{"compound": "LaLu3S4", "space_group": "I4/mmm", "method": "DFT (r2SCAN)", "unit cell volume [Å³]": 335.2, "number of formula units Z": 2}
{"compound": "BeCdSSe", "space_group": "R3m", "method": "DFT-PBEsol", "unit-cell volume (hexagonal axes) [Å³]": 248.1, "number of formula units Z": 3, "volume per atom [Å³]": 20.68}
{"compound": "CaCu5-type LaNi5", "space_group": "P6/mmm", "method": "DFT-PBEsol", "volume of the conventional unit cell [Å³]": 82.29, "number of formula units Z": 1}
{"compound": "Tl3BaCdTa3O14", "space_group": "R-3m", "method": "r2SCAN+rVV10", "volume of the conventional unit cell (hexagonal axes, 66 atoms) [Å³]": 885.1}
{"compound": "ZnMg4Se2Te3", "space_group": "C2/m", "method": "DFT (r2SCAN)", "unit cell volume [Å³]": 482.3, "number of formula units Z": 2, "volume per atom [Å³]": 24.12}
{"compound": "hcp Ca", "space_group": "P63/mmc", "method": "PET-OMAD-S (machine-learned potential)", "cell volume V (2 atoms) [Å³]": 81.24, "volume per atom [Å³]": 40.62}
{"compound": "CdBe2S2Se", "space_group": "C222", "method": "DFT (r2SCAN)", "unit cell volume [Å³]": 205.0, "number of formula units Z": 2}
{"compound": "MnP-type WP", "method": "hybrid DFT (HSE06)", "volume of the unit cell [Å³]": 114.7, "number of formula units Z": 4}
{"compound": "Ag2BeGeO4", "space_group": "I-4", "method": "DFT (r2SCAN)", "unit cell volume (16 atoms) [Å³]": 189.0}
{"compound": "LuScV2O8", "space_group": "I-4m2", "method": "HISS", "cell volume [Å³]": 290.4, "number of atoms in the cell": 24, "volume per atom [Å³]": 12.10}
{"compound": "Mn3Ga", "space_group": "Pm-3n", "method": "SevenNet-l3i5 (machine-learned potential)", "remark": "not the ground state", "cell volume [Å³]": 93.87, "number of atoms in the cell": 8, "volume per atom [Å³]": 11.73}
{"compound": "SiGe5", "space_group": "I-4m2", "method": "DFT (r2SCAN)", "unit-cell volume [Å³]": 268.8, "number of formula units Z": 2}
{"compound": "Y2ZrZn", "space_group": "P4mm", "method": "vdW-DF3-opt2", "volume of the conventional unit cell [Å³]": 97.75, "number of formula units Z": 1}
{"compound": "HfSnS2Se2", "space_group": "P2/m", "method": "PBE+D3(BJ)", "conventional cell volume [Å³]": 142.9, "number of formula units Z": 1}
{"compound": "Ti4Co2Au2Zn", "space_group": "I4/mmm", "method": "DFT (r2SCAN)", "cell volume V (18 atoms) [Å³]": 272.3}
{"compound": "ScTi4Cu", "space_group": "P4/mmm", "method": "DFT-PBEsol", "unit cell volume (6 atoms) [Å³]": 101.1}
{"compound": "Ag3SnTe4", "space_group": "I-42m", "method": "r2SCAN+rVV10", "unit cell volume [Å³]": 513.8, "number of formula units Z": 2}
{"compound": "In6BiSbTe4", "space_group": "C2/m", "method": "DFT (r2SCAN)", "unit-cell volume (Z = 2) [Å³]": 716.2}
{"compound": "PuH2CP2O6", "space_group": "C2/m", "method": "DFT (r2SCAN)", "unit cell volume [Å³]": 561.1, "number of atoms in the cell": 48}
{"compound": "B1 NaCl", "method": "PBEsol+D3(BJ)", "unit cell volume [Å³]": 167.5, "number of formula units Z": 4}
{"compound": "V3Rh7", "space_group": "C2/m", "method": "DFT (r2SCAN)", "unit cell volume (Z = 2) [Å³]": 269.6}
{"compound": "BiGa2N3", "space_group": "P3m1", "method": "DFT (LDA)", "unit cell volume (12 atoms) [Å³]": 164.2}
{"compound": "Rb2PdF6", "space_group": "Fm-3m", "method": "DFT (r2SCAN)", "cell volume [Å³]": 622.4, "number of atoms in the cell": 36, "volume per atom [Å³]": 17.29}
{"compound": "CdZn3Te2S2", "space_group": "Amm2", "method": "DFT-PBEsol", "unit cell volume [Å³]": 395.2, "number of formula units Z": 2}
{"compound": "Gd2In", "space_group": "P63/mmc", "method": "DFT (r2SCAN)", "volume of the unit cell [Å³]": 173.2, "number of formula units Z": 2}
{"compound": "AuInSe4", "space_group": "C2/m", "method": "DFT (r2SCAN)", "unit cell volume (12 atoms) [Å³]": 294.1, "volume per atom [Å³]": 24.51}
{"compound": "Ga3AlP2Sb2", "space_group": "Pm", "method": "PET-OMat-S (machine-learned potential)", "unit cell volume [Å³]": 200.4, "number of formula units Z": 1, "volume per atom [Å³]": 25.05}
{"compound": "Li2Co5AlO8", "space_group": "Immm", "method": "r2SCAN+U", "conventional cell volume (32 atoms) [Å³]": 293.1}
{"compound": "Sc2InY3N6", "space_group": "P-3m1", "method": "GAM", "cell volume [Å³]": 163.2, "number of atoms in the cell": 12, "volume per atom [Å³]": 13.60}
{"compound": "CaNiSi2", "space_group": "P63/mmc", "method": "TM", "cell volume V [Å³]": 134.7, "number of formula units Z": 2}
{"compound": "SrB4O7", "space_group": "Pmn21", "method": "rev-vdW-DF2", "unit cell volume [Å³]": 202.6, "number of atoms in the cell": 24}
{"compound": "Ba8ZnN2", "space_group": "C2/m", "method": "r2SCAN+rVV10", "volume of the unit cell [Å³]": 1152, "number of atoms in the cell": 22, "volume per atom [Å³]": 52.38}